SnO2(110) (P4_2/mnm) covered by TiSi2(111) (Fddd) by r²SCAN+rVV10 => shortest distance across 1.72 Å, interface dipole -1.43 eV
triclinic Br3 H3 N1 Sc1 (No. 2) by r²SCAN+rVV10 => highest phonon frequency 3494 cm-1, highest longitudinal phonon frequency at gamma 3494 cm-1, mean phonon frequency 764 cm-1, Debye temperature of the mean phonon frequency 1465 K, widest phonon gap 1704 cm-1, zero point energy 142.0 meV/atom
w-AlN, C_N–V_Al by r²SCAN (remark: C_N–v_Al(+2) can rearrange into a lower defect; C_N–v_Al(+2) may not be converged; C_N–v_Al can rearrange into a lower defect) => transition level above valence band (+2/-2) 1.91 eV
rhombohedral Be2 F8 K2 Sr1 (No. 166), electrons in the conduction band by HSE06 with spin–orbit coupling => Seebeck coefficient at 600 K (doping 1e+18 per cm³) -509 μV/K, Seebeck coefficient at 600 K (doping 1e+19 per cm³) -313 μV/K, Seebeck coefficient at 600 K (doping 1e+20 per cm³) -135 μV/K
A-type La2O3, Ge_La–O_i by r²SCAN (remark: the host may rearrange around Ge_La–O_i(-3); some electrons of Ge_La–O_i(-5) may be the host's own; the host may rearrange around Ge_La–O_i(-5)) => transition level above valence band (-3/-5) 4.07 eV
orthorhombic N2 Si1 Sr2 (No. 64) by r²SCAN => colour CIELAB (L*) 50, colour CIELAB (a*) -1, colour CIELAB (b*) -4, colour CIELAB (C*) 4
2H-MoS2 (P63/mmc), Se on S's site next to Ti on Mo's site by HSE => net spin moment (charge 0) 0 μB, net spin moment (charge -1) 1 μB, net spin moment (charge -2) 0 μB
rhombohedral Ge1 P2 Se6 (No. 146), electrons in the conduction band by r²SCAN with spin–orbit coupling (remark: The undoped crystal's own electrons and holes change the coefficient by 10 μV/K or more up to 10¹⁸ per cm³ at 600 K and up to 10¹⁹ at 900 K, and the second set's often at heavier doping and lower temperature too. Those values hang on the gap, and on giving electrons and holes the same relaxation time. r2SCAN usually makes a gap too narrow. HSE06 gives these bands a gap of 1.01 eV) => Seebeck coefficient at 300 K (doping 1e+18 per cm³) -303 μV/K, Seebeck coefficient at 300 K (doping 1e+19 per cm³) -129 μV/K, Seebeck coefficient at 300 K (doping 1e+20 per cm³) -61 μV/K, Seebeck coefficient at 300 K (doping 1e+21 per cm³) -58 μV/K